Computed values

| Formula | Space group | Method | Result |
|---|---|---|---|
| monoclinic Mg2P2Se6 | C2/m, monoclinic | HSE06 hybrid DFT | theoretical monolayer bandgap Eg 3.02 eV |
| monoclinic C7H7CoNO6 | C2/c, monoclinic | HSE06 hybrid DFT | theoretical monolayer bandgap Eg 4.38 eV |
| orthorhombic PbO | Pmn21, orthorhombic | HSE06 hybrid DFT | theoretical monolayer bandgap Eg 3.47 eV |
| rhombohedral CaBi2O4 | R-3m, rhombohedral | r²SCAN+rVV10 | theoretical monolayer bandgap Eg 3.32 eV; theoretical smallest direct gap of the isolated layer 3.48 eV; theoretical monolayer band gap with spin-orbit coupling 3.16 eV |